DFT results

At the r2SCAN shifted to the HSE06 gap level, K5Li2EuF10 in Pnma, #62 shows a n_∞ of 1.39, an ion-clamped dielectric constant of 1.94, a refractive index at a wavelength of 589 nm of 1.40, a zero-frequency electronic birefringence Δn(0) of 0.001, a 589 nm birefringence of 0.001 and an Abbe number V_d of 130.